theta-aluminum(III) oxide in C2/m, no. 12, V$_{\mathrm{Al}}$-H$_{\mathrm{i}}$ pair / HSE (remark: v_Al–H_i(-4) may not be converged; v_Al(-3) may not be converged) / pair binding energy (Fermi level at the conduction band minimum, > 0 is attractive) -0.77 eV